Simulation summary

InCSO3F3 in P-1, #2
functional: r2SCAN+rVV10
hole mass along an axis tilted 6° from [1−10]: 3.0 m_0
hole mass along an axis tilted 18° from [110]: 8.7 m_0
valence-band hole effective mass at an angle of 3° to the reciprocal axis c*: 16 m_0

K2PdTe3O12 in R-3m, #166
functional: r2SCAN
valence-band hole effective mass within the ab plane: 5.3 m_0
hole effective mass along the c axis: 2.4 m_0

Cs2CdCl2F2 in I4/mmm, #139
functional: r2SCAN+rVV10
valence-band hole effective mass within the ab plane: 2.6 m_0
hole effective mass along the c axis: 50 m_0

LiYMo2O8 in P-1
functional: r2SCAN
effective hole mass along a direction 6° from the a axis: 3.2 m_0
m_h at 5° to [001]: 8.1 m_0
hole effective mass at 6° from the normal to the ac plane: 18 m_0

Cs2AgVSe4 (cesium silver vanadium selenide) in Fddd, #70
functional: r2SCAN+rVV10
hole effective mass along the a axis: 0.68 m_0
b-axis hole mass m_h,b: 2.0 m_0
hole effective mass along the c axis: 12 m_0

Rb3NdAc2Te6 (rubidium neodymium actinium telluride) in C2/m, #12
functional: r2SCAN+rVV10
hole effective mass along the a axis: 0.58 m_0
b-axis hole mass m_h,b: 0.58 m_0
m_h* (⊥ ab plane): 2.4 m_0

KTlRuO4 (potassium thallium ruthenium oxide) in P-1, #2
functional: r2SCAN+rVV10
effective hole mass along a direction tilted 20° from the normal to the b–c plane: 6.1 m_0
hole mass along an axis tilted 24° from [011]: 12 m_0
hole mass along an axis tilted 6° from [11−1]: 17 m_0